{"formula": "intermetallic ThIr3", "sg": "Pm-3m", "xc": "DFT (r2SCAN)", "energy relative to the most stable decomposition products [meV per atom]": 121, "Fermi-level density of states [per eV per atom]": 0.58}